formula  symmetry  functional  modulus of rigidity [GPa]  modulus of elasticity in tension [GPa]  Poisson coefficient  ρ [g/cm³]  inverse volume compressibility [GPa]  universal elastic anisotropy (A<sub>U</sub>)  experiment
dinickel silicide (Ni<sub>2</sub>Si)  Cmcm, orthorhombic  r²SCAN  50.9  142  0.39  7.58  222  7.7  Ni2Si (Pbnm, Pnma): bulk modulus = 147 GPa (third-order Birch-Murnaghan fit to 75 GPa, X-ray diffraction); Ni2Si (Pnma): Young's modulus = 160.88 GPa, density = 7.4 g/cm³ (300 K)
Nb<sub>6</sub>RhPd  I4/mmm, tetragonal  r²SCAN  40.4  113  0.40  9.30  194  0.88  -
Sr7CaN3  P3m1  r2SCAN+rVV10  11.0  29.1  0.32  3.31  26.5  6.7  -
La<sub>4</sub>Ir<sub>2</sub>F  Fd-3m, cubic  r²SCAN  20.0  53.3  0.33  7.87  53.2  0.03  -
Ba<sub>2</sub>CaYSe<sub>4</sub>  P2/m, monoclinic  r2SCAN+rVV10  32.0  80.0  0.25  5.07  53.6  1.2  -
Sr<sub>2</sub>Cu<sub>4</sub>GaSi<sub>3</sub>  P-4m2, tetragonal  r²SCAN  50.5  127  0.25  5.53  85.2  0.46  -
Cu6GeNbS8  P63mc  r²SCAN  24.6  65.5  0.33  4.41  65.2  0.17  -
Y<sub>4</sub>ScSb<sub>5</sub>  I4/m, tetragonal  r2SCAN+rVV10  40.5  101  0.25  5.84  66.5  1.1  -